crystal; space group; method; result
CaLaAsSe; R3m, rhombohedral; r2SCAN+rVV10; "Se c-axis RMS displacement at 298 K 0.090 Å; square root of the mean-square displacement (MSD) of Se along an axis normal to c at 298 K 0.092 Å"
Zn4B2S6O25; P-3, trigonal; r²SCAN; "Zn c-axis RMS displacement at 298 K 0.085 Å; square root of the mean-square displacement (MSD) of Zn along an axis normal to c at 298 K 0.095 Å; B c-axis RMS displacement at 298 K 0.078 Å; square root of the mean-square displacement (MSD) of B along an axis normal to c at 298 K 0.078 Å; S c-axis RMS displacement at 298 K 0.088 Å; square root of the mean-square displacement (MSD) of S along an axis normal to c at 298 K 0.071 Å"
ZnTe6O13; R-3; r²SCAN; "Zn c-axis RMS displacement at 298 K 0.097 Å; square root of the mean-square displacement (MSD) of Zn along an axis normal to c at 298 K 0.099 Å; Te c-axis RMS displacement at 298 K 0.083 Å; square root of the mean-square displacement (MSD) of Te along an axis normal to c at 298 K 0.096 Å; O c-axis RMS displacement at 298 K 0.106 Å; square root of the mean-square displacement (MSD) of O along an axis normal to c at 298 K 0.111 Å"
Ag2PdF5; C2/c, monoclinic; r²SCAN; "rms displacement of Ag along the a axis at 298 K 0.137 Å; rms displacement u_rms of Ag along [010] at T = 298 K 0.131 Å; Ag c-axis RMS displacement at 298 K 0.128 Å; rms displacement of Pd along the a axis at 298 K 0.111 Å; rms displacement u_rms of Pd along [010] at T = 298 K 0.098 Å; Pd c-axis RMS displacement at 298 K 0.085 Å"
Na3MoO4Cl; P4/nmm, tetragonal; r²SCAN; "Na c-axis RMS displacement at 298 K 0.130 Å; square root of the mean-square displacement (MSD) of Na along an axis normal to c at 298 K 0.124 Å; Mo c-axis RMS displacement at 298 K 0.096 Å; square root of the mean-square displacement (MSD) of Mo along an axis normal to c at 298 K 0.088 Å; O c-axis RMS displacement at 298 K 0.129 Å; square root of the mean-square displacement (MSD) of O along an axis normal to c at 298 K 0.125 Å"
ScCoGe; Pnma; r²SCAN; "rms displacement of Sc along the a axis at 298 K 0.074 Å; rms displacement u_rms of Sc along [010] at T = 298 K 0.074 Å; Sc c-axis RMS displacement at 298 K 0.076 Å; rms displacement of Co along the a axis at 298 K 0.075 Å; rms displacement u_rms of Co along [010] at T = 298 K 0.068 Å; Co c-axis RMS displacement at 298 K 0.070 Å"
MnCr2SnO6; R3, rhombohedral; r2SCAN+U; "O c-axis RMS displacement at 298 K 0.072 Å; square root of the mean-square displacement (MSD) of O along an axis normal to c at 298 K 0.066 Å"
Sr2PtSnO6; P21/c; r²SCAN; "rms displacement of Sr along the a axis at 298 K 0.080 Å; rms displacement u_rms of Sr along [010] at T = 298 K 0.083 Å; Sr c-axis RMS displacement at 298 K 0.080 Å; rms displacement of Pt along the a axis at 298 K 0.050 Å; rms displacement u_rms of Pt along [010] at T = 298 K 0.050 Å; Pt c-axis RMS displacement at 298 K 0.050 Å"